formula; symmetry; case; theory; remark; surface energy [J/m²]
(10-14)-oriented As4Ge3Nb6Ni16 surface; R-3m, No. 166; no spin; r2SCAN; -; 1.86
LuNi2O4; Fd-3m; (100) surface, ending in half a plane of Lu over 2 O; r2SCAN; -; 1.15
zirconium tantalum carbide ZrTa2C2; R-3m, No. 166; (01-18) surface plane; r²SCAN+rVV10; -; 2.90
Cs2RbKHf2Mo2N8; P21; (11-1) surface; r2SCAN; may be polar; 1.08
YPd5Ga2 intermetallic; I4/mmm, No. 139; (114) surface plane, terminated by 2 Pd, with YPdGa2 beneath; r2SCAN; -; 1.38
lanthanum bismuth nitride La7Bi3N2; Cmmm, No. 65; (100) surface plane, 7.7 Å film; PBEsol; -; 0.78
(110)-oriented zircon-type scandium orthovanadate surface; I41/amd, No. 141; 12.0 Å film; BLYP; doubtful: it includes the strain energy of another functional's geometry; 0.55
(11-20)-oriented AsBeGaTe surface; R3m, No. 160; -; r²SCAN+rVV10; -; 0.75
lithium magnesium copper germanide Li7MgCu4Ge4; P-43m, No. 215; (211) surface plane; PBEsol; -; 1.09
LaCo2Al3 intermetallic; P6/mmm, No. 191; (11-21) surface plane; r2SCAN; -; 1.39
(0001)-oriented CsK2Nb2O8Y surface; P-3, No. 147; -; r2SCAN; -; 0.38
(111)-oriented AlGeN3Zn surface; C222, No. 21; -; r2SCAN; may be polar; 2.47